* hexagonal HfFe6Sn6 (P6/mmm, no. 191): DFT-r2SCAN (remark: metallic, and in good metals electrons carry most of the heat) B/G 1.76, longitudinal speed of sound 4.67 km s⁻¹, v_t 2.66 km s⁻¹, mean sound velocity v_m 2.95 km s⁻¹, Debye temperature (Θ_D) 342 K, minimum phonon thermal conductivity 0.84 W/mK
* hexagonal BaPd2Ag3 (P6/mmm, no. 191): DFT-r2SCAN (remark: metallic, and in good metals electrons carry most of the heat) B/G 2.49, longitudinal speed of sound 3.78 km s⁻¹, v_t 1.93 km s⁻¹, mean sound velocity v_m 2.17 km s⁻¹, Debye temperature (Θ_D) 234 K, minimum phonon thermal conductivity 0.56 W/mK
* FeSb2O6 (P42/mnm): r²SCAN+U B/G 2.00, longitudinal speed of sound 7.18 km s⁻¹, v_t 3.93 km s⁻¹, mean sound velocity v_m 4.38 km s⁻¹, Debye temperature (Θ_D) 579 K, minimum phonon thermal conductivity 1.6 W/mK
* monoclinic Rb2NaCo(CN)6 (P2_1/c, no. 14): DFT-r2SCAN B/G 2.55, longitudinal speed of sound 3.68 km s⁻¹, v_t 1.87 km s⁻¹, mean sound velocity v_m 2.09 km s⁻¹, Debye temperature (Θ_D) 238 K, minimum phonon thermal conductivity 0.60 W/mK
* tetragonal potassium monosilicide (I4_1/acd, no. 142): DFT-r2SCAN B/G 1.63, longitudinal speed of sound 4.30 km s⁻¹, v_t 2.49 km s⁻¹, mean sound velocity v_m 2.77 km s⁻¹, Debye temperature (Θ_D) 265 K, minimum phonon thermal conductivity 0.53 W/mK
* cubic thallium dodecahydro-closo-dodecaborate (Fm-3, no. 202): DFT-r2SCAN B/G 3.25, longitudinal speed of sound 2.68 km s⁻¹, v_t 1.25 km s⁻¹, mean sound velocity v_m 1.41 km s⁻¹, Debye temperature (Θ_D) 185 K, minimum phonon thermal conductivity 0.56 W/mK
* Ag3In2Sn2 (C2/m): DFT-r2SCAN (remark: metallic, and in good metals electrons carry most of the heat) B/G 5.75, longitudinal speed of sound 2.97 km s⁻¹, v_t 1.12 km s⁻¹, mean sound velocity v_m 1.27 km s⁻¹, Debye temperature (Θ_D) 132 K, minimum phonon thermal conductivity 0.36 W/mK
* monoclinic AgP3Se6 (C2, no. 5): r²SCAN+rVV10 B/G 2.15, longitudinal speed of sound 2.93 km s⁻¹, v_t 1.57 km s⁻¹, mean sound velocity v_m 1.75 km s⁻¹, Debye temperature (Θ_D) 181 K, minimum phonon thermal conductivity 0.41 W/mK
* SrTiRh (P4/nmm): DFT-r2SCAN (remark: metallic, and in good metals electrons carry most of the heat) B/G 2.31, longitudinal speed of sound 2.99 km s⁻¹, v_t 1.57 km s⁻¹, mean sound velocity v_m 1.75 km s⁻¹, Debye temperature (Θ_D) 175 K, minimum phonon thermal conductivity 0.38 W/mK
* perovskite ThTaN3: DFT-r2SCAN B/G 1.72, longitudinal speed of sound 6.35 km s⁻¹, v_t 3.64 km s⁻¹, mean sound velocity v_m 4.04 km s⁻¹, Debye temperature (Θ_D) 508 K, minimum phonon thermal conductivity 1.4 W/mK
* Y3Ir2Ge3 (Cmcm): DFT-r2SCAN (remark: metallic, and in good metals electrons carry most of the heat) B/G 2.04, longitudinal speed of sound 4.61 km s⁻¹, v_t 2.51 km s⁻¹, mean sound velocity v_m 2.80 km s⁻¹, Debye temperature (Θ_D) 307 K, minimum phonon thermal conductivity 0.73 W/mK
* rhombohedral LaYBiAs (R3m, no. 160): r²SCAN+rVV10 (remark: metallic, and in good metals electrons carry most of the heat) B/G 1.68, longitudinal speed of sound 4.09 km s⁻¹, v_t 2.36 km s⁻¹, mean sound velocity v_m 2.62 km s⁻¹, Debye temperature (Θ_D) 251 K, minimum phonon thermal conductivity 0.51 W/mK